First-principles data

[r2SCAN] trigonal Tl2AuLi3 [P3m1]: net moment per formula unit = 0.00 μB
[mBEEF] monoclinic UNa2O3 [C2/m] (remark: doubtful: the cell isn't fully relaxed): total magnetic moment = 2.00 μB/formula unit